Simulation summary

Formula  Space group  System  Theory  Result
MgBeTe2  I-42d  -  HSE06  calculated energy gap 2.86 eV
UTl2RbBr6  R3, #146  -  r2SCAN+U  formation energy from the elements -1.51 eV atom⁻¹
CuTiGe  Pnma, #62  -  r2SCAN  calculated energy gap 0.00 eV
PbAu2Y2  -  (100)-oriented film, roughly 8 Å in thickness, outermost Au sites occupied by Ag  PBEsol  mean nearest-neighbour (NN) spacing 2.911 angstrom; thickness excluding van der Waals radii 6.241 angstrom; separation between a replacement atom and the closest atom in the rest of the thin film 2.864 angstrom